r²SCAN predicts that the Ca-Rh compound Ca₃Rh [P6₃/m] (remark: metallic, and in good metals electrons carry most of the heat) has a ratio of bulk to shear moduli (K/G) of 1.99, a speed of sound (longitudinal) of 3.83 km/s, a shear wave velocity of 2.10 km/s, a Debye-averaged speed of sound of 2.34 km/s, a Debye temperature of 224 K and a κL,min of 0.46 W/m-K.
r²SCAN gives YbH₂ (ytterbium hydride) [Pnma] a ratio of bulk to shear moduli (K/G) of 1.43, a speed of sound (longitudinal) of 3.62 km/s, a shear wave velocity of 2.18 km/s, a Debye-averaged speed of sound of 2.41 km/s, a Debye temperature of 323 K and a κL,min of 0.90 W/m-K.